Simulation summary

## Ca3Y4O9 (calcium yttrium oxide) (R32)
r2SCAN+rVV10 results
incompressibility: 127 GPa

## Ca2ZrO4 (calcium zirconium oxide) (Pbam)
Boltzmann equation in r2SCAN results
off-diagonal fraction κOD/κL at room temperature (BTE, r2SCAN): 5.11 %
highest-to-lowest directional ratio of lattice thermal conductivity κl at room temperature obtained by solving the BTE with r2SCAN force constants: 2.07
smallest eigenvalue of the κL tensor at room temperature (r2SCAN-BTE): 6.44 W m-1 K-1
mean relative phonon linewidth at room temperature (BTE, r2SCAN): 2.01 %
lattice thermal conductivity (κxx + κyy + κzz)/3 at room temperature in r2SCAN: 8.86 W m-1 K-1

## Na3Bi2ScO6 (sodium bismuth scandium oxide) (C2/m)
r2SCAN meta-GGA results
electron band mass: 1.20 m₀

## (NH4)2Zn5(HPO3)6·4H2O (P-1)
r2SCAN+rVV10 results
electron band mass: 1.30 m₀

## GdOI (P4/nmm)
r2SCAN+rVV10 results
Neel temperature: 2.6 K
molecular-field ordering temperature: 12 K
Weiss constant θ: -28 K
spin-wave bandwidth: 0.89 meV
maximum magnon velocity: 0.20 km s⁻¹

## HfTi2Cu (P4/mmm)
PBEsol+SOC results
density of electronic states g(E) within roughly 0.2 eV on either side of the Fermi level: 0.950 states/eV per atom

## intermetallic BaLiCu2 (R3m)
r2SCAN meta-GGA results
resistivity ρ at 300 K: 64.7 μΩ cm

## SrV2O5 (Pmmn), start: r²SCAN
G0W0@r2SCAN results
QP gap Eg from r2SCAN-based G0W0: 2.55 eV
G0W0/r2SCAN lowest spin-allowed direct bandgap: 2.60 eV
CBM spin splitting (G0W0, r²SCAN starting point): 0.00 eV
valence band edge spin splitting (G0W0 on r2SCAN): 0.00 eV